First-principles data

Tl6TeO12 (R-3) / r²SCAN / mean on site force constant (Tl) 204 N/m / mean on site force constant (Te) 615 N/m / mean on site force constant (O) 168 N/m
Mg2MnSe3 (Imm2) / r2SCAN+rVV10 / mean on site force constant (Mg) 99 N/m / mean on site force constant (Mn) 104 N/m / mean on site force constant (Se) 115 N/m
zinc-blende BeTe / r²SCAN / mean on site force constant (Be) 105 N/m / mean on site force constant (Te) 145 N/m
monoclinic CaSi2O5 / r²SCAN / mean on site force constant (Ca) 170 N/m / mean on site force constant (Si) 595 N/m / mean on site force constant (O) 334 N/m
FrAs4O6Cl (P6/mmm) / r2SCAN+rVV10 / mean on site force constant (Fr) 35 N/m / mean on site force constant (As) 376 N/m / mean on site force constant (O) 240 N/m / mean on site force constant (Cl) 15 N/m
MgBe2S3 (Cc) / r²SCAN / mean on site force constant (Mg) 131 N/m / mean on site force constant (Be) 126 N/m / mean on site force constant (S) 168 N/m
Ni3TeO6 (R3) / r2SCAN+U / mean on site force constant (Ni) 200 N/m / mean on site force constant (Te) 696 N/m / mean on site force constant (O) 230 N/m
BaAlSi5O2N7 (P1) / r²SCAN / mean on site force constant (Ba) 54 N/m / mean on site force constant (Al) 404 N/m / mean on site force constant (Si) 615 N/m / mean on site force constant (O) 347 N/m / mean on site force constant (N) 433 N/m
Ca2(C2O4)Cl2·2H2O (C2/m) / r²SCAN / mean on site force constant (Ca) 110 N/m / mean on site force constant (H) 262 N/m / mean on site force constant (C) 877 N/m / mean on site force constant (O) 470 N/m / mean on site force constant (Cl) 57 N/m
LaB5O9 (P2_1/c) / r²SCAN / mean on site force constant (La) 173 N/m / mean on site force constant (B) 605 N/m / mean on site force constant (O) 426 N/m
LiNdTiO4 (P4/nmm) / r²SCAN / mean on site force constant (Li) 66 N/m / mean on site force constant (Nd) 219 N/m / mean on site force constant (Ti) 455 N/m / mean on site force constant (O) 195 N/m
Cs2Sn(NH2)6 (P-3) / r2SCAN+rVV10 / mean on site force constant (Cs) 42 N/m / mean on site force constant (Sn) 344 N/m / mean on site force constant (N) 551 N/m / mean on site force constant (H) 256 N/m
InSbO4 (P2_1/c) / r²SCAN / mean on site force constant (In) 274 N/m / mean on site force constant (Sb) 560 N/m / mean on site force constant (O) 238 N/m
Rb3BAs2 (C2/c) / r2SCAN+rVV10 / mean on site force constant (Rb) 27 N/m / mean on site force constant (B) 249 N/m / mean on site force constant (As) 141 N/m
PbPo (Fm-3m) / r2SCAN+rVV10 / mean on site force constant (Pb) 38 N/m / mean on site force constant (Po) 54 N/m
YBiF6 (Fm-3m) / r²SCAN / mean on site force constant (Y) 277 N/m / mean on site force constant (Bi) 234 N/m / mean on site force constant (F) 78 N/m